CsCl-type FeCo by r2SCAN -> E_above_hull 0.0 meV per atom, atomisation energy per atom 4.91 eV/atom, DOS at EF 0.32 per eV per atom, Sommerfeld constant without mass enhancement 1.50 mJ/(mol K²), density ρ 8.34 g/cm³ [expt.: density 8.23 g/cm³ (wairauite, calculated from X-ray cell)]
monoclinic TaPdAu2 (#11) by r2SCAN -> E_above_hull 80 meV per atom, atomisation energy per atom 4.89 eV/atom, DOS at EF 0.46 per eV per atom, Sommerfeld constant without mass enhancement 4.36 mJ/(mol K²), density ρ 16.79 g/cm³, formation energy E_f calculated with spin–orbit coupling (SOC) -0.178 eV/atom
trigonal La4Se2Cl3 (#164) by r2SCAN+rVV10 -> E_above_hull 35 meV per atom, atomisation energy per atom 5.18 eV/atom, DOS at EF 0.46 per eV per atom, Sommerfeld constant without mass enhancement 9.72 mJ/(mol K²), density ρ 5.41 g/cm³
tetragonal Mg4Zn (#87) by r2SCAN -> E_above_hull 40 meV per atom, atomisation energy per atom 1.67 eV/atom, DOS at EF 0.36 per eV per atom, Sommerfeld constant without mass enhancement 4.25 mJ/(mol K²), density ρ 2.63 g/cm³
CuSc7S5 (Cmcm) by r2SCAN -> E_above_hull 5 meV per atom, atomisation energy per atom 5.28 eV/atom, DOS at EF 0.56 per eV per atom, Sommerfeld constant without mass enhancement 17.3 mJ/(mol K²), density ρ 3.73 g/cm³
hexagonal MgZr5Al3 (#193) by r2SCAN -> E_above_hull 16 meV per atom, atomisation energy per atom 4.94 eV/atom, DOS at EF 0.76 per eV per atom, Sommerfeld constant without mass enhancement 16.20 mJ/(mol K²), density ρ 5.12 g/cm³
monoclinic La4NiS7 (#12) by r2SCAN -> E_above_hull 106 meV per atom, atomisation energy per atom 5.49 eV/atom, DOS at EF 0.10 per eV per atom, Sommerfeld constant without mass enhancement 2.8 mJ/(mol K²), density ρ 4.71 g/cm³
La2RhGa3 (Fmmm) by r2SCAN -> E_above_hull 77 meV per atom, atomisation energy per atom 4.41 eV/atom, DOS at EF 0.67 per eV per atom, Sommerfeld constant without mass enhancement 9.42 mJ/(mol K²), density ρ 7.01 g/cm³
monoclinic CoIr (#12) by r2SCAN -> E_above_hull 11 meV per atom, atomisation energy per atom 5.91 eV/atom, DOS at EF 0.92 per eV per atom, Sommerfeld constant without mass enhancement 4.32 mJ/(mol K²), density ρ 16.29 g/cm³, formation energy E_f calculated with spin–orbit coupling (SOC) 0.005 eV/atom
tetragonal La9InSn2 (#123) by r2SCAN -> E_above_hull 0.0 meV per atom, atomisation energy per atom 4.19 eV/atom, DOS at EF 1.15 per eV per atom, Sommerfeld constant without mass enhancement 32.6 mJ/(mol K²), density ρ 6.84 g/cm³, formation energy E_f calculated with spin–orbit coupling (SOC) -0.500 eV/atom
KIr2O2Cl6 (Immm) by r2SCAN+rVV10 -> E_above_hull 23 meV per atom, atomisation energy per atom 3.72 eV/atom, DOS at EF 0.19 per eV per atom, Sommerfeld constant without mass enhancement 4.8 mJ/(mol K²), density ρ 4.80 g/cm³, formation energy E_f calculated with spin–orbit coupling (SOC) -1.040 eV/atom
orthorhombic Ba2Pd4Sn3 (#64) by r2SCAN -> E_above_hull 87 meV per atom, atomisation energy per atom 4.03 eV/atom, DOS at EF 0.55 per eV per atom, Sommerfeld constant without mass enhancement 11.70 mJ/(mol K²), density ρ 8.35 g/cm³, formation energy E_f calculated with spin–orbit coupling (SOC) -0.663 eV/atom
monoclinic Mn2Pd8In (#12) by r2SCAN -> E_above_hull 16 meV per atom, atomisation energy per atom 4.21 eV/atom, DOS at EF 0.30 per eV per atom, Sommerfeld constant without mass enhancement 7.9 mJ/(mol K²), density ρ 10.63 g/cm³
rhombohedral Sr2Zn12Al5 (#166) by r2SCAN -> E_above_hull 45 meV per atom, atomisation energy per atom 2.25 eV/atom, DOS at EF 0.23 per eV per atom, Sommerfeld constant without mass enhancement 10.5 mJ/(mol K²), density ρ 5.63 g/cm³
rhombohedral LiTl4Pa3Se8 (#166) by r2SCAN+rVV10 -> E_above_hull 37 meV per atom, atomisation energy per atom 4.49 eV/atom, DOS at EF 0.33 per eV per atom, Sommerfeld constant without mass enhancement 12.3 mJ/(mol K²), density ρ 7.77 g/cm³, formation energy E_f calculated with spin–orbit coupling (SOC) -1.131 eV/atom
orthorhombic LaNi2PN (#63) by r2SCAN -> E_above_hull 101 meV per atom, atomisation energy per atom 5.22 eV/atom, DOS at EF 0.62 per eV per atom, Sommerfeld constant without mass enhancement 7.35 mJ/(mol K²), density ρ 7.29 g/cm³
rhombohedral PdGe2Te4 (#166) by r2SCAN+rVV10 -> E_above_hull 10 meV per atom, atomisation energy per atom 3.40 eV/atom, DOS at EF 0.43 per eV per atom, Sommerfeld constant without mass enhancement 7.14 mJ/(mol K²), density ρ 6.81 g/cm³, formation energy E_f calculated with spin–orbit coupling (SOC) -0.174 eV/atom
hexagonal TbNiIn (#189) by r2SCAN -> E_above_hull 5 meV per atom, DOS at EF 0.93 per eV per atom, Sommerfeld constant without mass enhancement 6.57 mJ/(mol K²), density ρ 9.20 g/cm³
monoclinic Ba8NiAgAu2 (#10) by r2SCAN -> E_above_hull 42 meV per atom, atomisation energy per atom 2.85 eV/atom, DOS at EF 0.80 per eV per atom, Sommerfeld constant without mass enhancement 22.6 mJ/(mol K²), density ρ 4.78 g/cm³, formation energy E_f calculated with spin–orbit coupling (SOC) -0.294 eV/atom
Zr2MnAu (P4/mmm) by r2SCAN -> E_above_hull 63 meV per atom, atomisation energy per atom 4.83 eV/atom, DOS at EF 0.62 per eV per atom, Sommerfeld constant without mass enhancement 5.84 mJ/(mol K²), density ρ 9.32 g/cm³, formation energy E_f calculated with spin–orbit coupling (SOC) -0.337 eV/atom
orthorhombic YBiPdSe3 (#63) by r2SCAN+rVV10 -> E_above_hull 105 meV per atom, atomisation energy per atom 4.29 eV/atom, DOS at EF 0.04 per eV per atom, Sommerfeld constant without mass enhancement 0.60 mJ/(mol K²), density ρ 7.27 g/cm³, formation energy E_f calculated with spin–orbit coupling (SOC) -1.023 eV/atom
hexagonal Ni3RuRh3 (#176) by r2SCAN -> E_above_hull 70 meV per atom, atomisation energy per atom 5.16 eV/atom, DOS at EF 1.20 per eV per atom, Sommerfeld constant without mass enhancement 19.81 mJ/(mol K²), density ρ 11.12 g/cm³
AgMo6Se6 (C2/m) by r2SCAN+rVV10 -> E_above_hull 70 meV per atom, atomisation energy per atom 4.71 eV/atom, DOS at EF 0.33 per eV per atom, Sommerfeld constant without mass enhancement 10.0 mJ/(mol K²), density ρ 6.88 g/cm³
tetragonal UCr2Si2 (#139) by r2SCAN -> E_above_hull 0.0 meV per atom, atomisation energy per atom 4.74 eV/atom, DOS at EF 0.82 per eV per atom, Sommerfeld constant without mass enhancement 9.65 mJ/(mol K²), density ρ 7.78 g/cm³, formation energy E_f calculated with spin–orbit coupling (SOC) -0.392 eV/atom
trigonal Mo2PtC (#164) by r2SCAN -> E_above_hull 109 meV per atom, atomisation energy per atom 6.28 eV/atom, DOS at EF 0.71 per eV per atom, Sommerfeld constant without mass enhancement 6.72 mJ/(mol K²), density ρ 12.79 g/cm³, formation energy E_f calculated with spin–orbit coupling (SOC) -0.141 eV/atom
hexagonal Nb2Fe3Ni (#194) by r2SCAN -> E_above_hull 15 meV per atom, atomisation energy per atom 5.33 eV/atom, DOS at EF 0.93 per eV per atom, Sommerfeld constant without mass enhancement 13.14 mJ/(mol K²), density ρ 8.59 g/cm³
tetragonal V5MoMn4 (#123) by r2SCAN -> E_above_hull 16 meV per atom, atomisation energy per atom 4.38 eV/atom, DOS at EF 0.43 per eV per atom, Sommerfeld constant without mass enhancement 10.2 mJ/(mol K²), density ρ 7.03 g/cm³
hexagonal PrIr3B2 (#191) by r2SCAN (remark: 4f levels left out) -> E_above_hull 39 meV per atom, DOS at EF 0.39 per eV per atom, Sommerfeld constant without mass enhancement 5.52 mJ/(mol K²), density ρ 14.83 g/cm³, formation energy E_f calculated with spin–orbit coupling (SOC) -0.663 eV/atom
BaMg4Sn8 (I4/mmm) by r2SCAN -> E_above_hull 170 meV per atom, atomisation energy per atom 2.81 eV/atom, DOS at EF 0.49 per eV per atom, Sommerfeld constant without mass enhancement 14.8 mJ/(mol K²), density ρ 5.66 g/cm³, formation energy E_f calculated with spin–orbit coupling (SOC) -0.114 eV/atom
tetragonal ScCoNiSi2 (#119) by r2SCAN -> E_above_hull 1 meV per atom, atomisation energy per atom 5.31 eV/atom, DOS at EF 0.42 per eV per atom, Sommerfeld constant without mass enhancement 4.95 mJ/(mol K²), density ρ 5.32 g/cm³
monoclinic Fe6Si5 (#12) by r2SCAN -> E_above_hull 77 meV per atom, atomisation energy per atom 4.85 eV/atom, DOS at EF 0.47 per eV per atom, Sommerfeld constant without mass enhancement 12.2 mJ/(mol K²), density ρ 6.16 g/cm³
hexagonal Zr3O (#182) by r2SCAN -> E_above_hull 7 meV per atom, atomisation energy per atom 6.49 eV/atom, DOS at EF 0.69 per eV per atom, Sommerfeld constant without mass enhancement 6.48 mJ/(mol K²), density ρ 6.70 g/cm³